Calculated properties

pyrochlore Sc2Si2O7 (Fd-3m), at 8 GPa | MS0 | calculated smallest direct gap 4.739 eV
La6Al2C (Fm-3m) | DFT (r2SCAN) | stiffness matrix element C11 76.7 GPa | stiffness matrix element C12 21.5 GPa | stiffness matrix element C44 28.1 GPa
Ag2Mg5Sc5 (C2/m) | DFT (r2SCAN) | magnetic moment per atom 0.13 μB per atom
Sr3LuCrO6 (R-3c) | r²SCAN+U | ΔE_hull 0.0 meV per atom | density 6.35 g cm⁻³
Ta4W (I4/m) | DFT (r2SCAN) | density of states at the Fermi energy including spin-orbit interaction 1.04 per eV per atom | cohesive energy with SOC 7.58 eV/atom
HgZnTe2 (I-42d), (110) surface | r²SCAN+rVV10 | surface ionization potential 5.24 eV
CuGeY2 (Amm2) | DFT (r2SCAN) | lowest zone-centre optic mode frequency (negative when imaginary) 113.2 1/cm
FeGa3(100) (P42/mnm), half a layer of Ga termination above FeGa2, from the bulk band edges | hybrid DFT (HSE06) | surface electron affinity χ 3.74 eV
perovskite LaNO2Zr | DFT (r2SCAN) | rms vibrational amplitude of La in the a direction at 298 K 0.090 Å | rms vibrational amplitude of La in the b direction at 298 K 0.072 Å | u_rms,∥c(La, 298 K) 0.084 Å | rms vibrational amplitude of Zr in the a direction at 298 K 0.060 Å | rms vibrational amplitude of Zr in the b direction at 298 K 0.066 Å | u_rms,∥c(Zr, 298 K) 0.059 Å
KLiS3Th (Cmcm) | r²SCAN+rVV10 | hydrostatic pressure coefficient of the energy gap -81.6 meV/GPa | calculated slope of Eg versus the natural logarithm of volume 2.34 eV | calculated change in the smallest direct energy gap per unit volumetric strain 2.08 eV | bulk modulus B 28.7 GPa
Ba3O6V2 (I4/mmm) | DFT (r2SCAN) | mean atomic volume 15.3 Å3/atom
Zr2Al4C5 (R-3m) | DFT (r2SCAN) | unscreened plasma energy ħω_pl 2.3 eV | vF,rms 0.36 ×10⁶ m/s | electron–phonon coupling-weighted log-average phonon energy ħω_log 37 meV | ħω̄_2 52 meV | electron-phonon coupling constant λ times mean square phonon energy 770 meV² | phonon energy ħω where cumulative λ(ω) reaches λ/2 42 meV